Simulation summary

When a nanosheet of rhombohedral WSSe in No. 160 (2 monolayers) is calculated with CHGNet 0.3.0+D3(BJ) (machine-learned potential), the cleavage energy is 0.56 J/m2.
When a nanosheet of monoclinic Mo3SeS5 in No. 8 (1L nanosheet) is calculated with PBE+D3(BJ), the cleavage energy is 0.53 J/m2.
We ran PBE+D3(BJ) on a nanosheet of gamma-InSe in No. 160 (2 monolayers) and found that its cleavage energy is 0.31 J/m2.
We ran PET-OMat-S+D3(BJ) (machine-learned potential) on a nanosheet of trigonal MoSSe in No. 164 (2 monolayers) and found that its cleavage energy is 0.52 J/m2.
When a nanosheet of monoclinic HfSSe in No. 12 (3 monolayers) is calculated with DFT (LDA), the cleavage energy is 0.21 J/m2.
When a nanosheet of rhombohedral BiSbTe3 in No. 160 (2 monolayers) is calculated with CHGNet 0.3.0+D3(BJ) (machine-learned potential), the cleavage energy is 0.38 J/m2.
We ran SevenNet-l3i5+D3(BJ) (machine-learned potential) on a nanosheet of rhombohedral Bi2Te2S in No. 160 (2 monolayers) and found that its cleavage energy is 0.44 J/m2.
We ran PBE+D3(BJ) on a nanosheet of orthorhombic Sb2Te3 in No. 62 (1L nanosheet) and found that its cleavage energy is 0.46 J/m2.